First-principles data

| formula | method | remark | work function Φ of the contact [eV] |
|---|---|---|---|
| Sb2Te3 monolayer supported on TaN(100) | r²SCAN+rVV10 | the sheet didn't stay whole | 3.09 |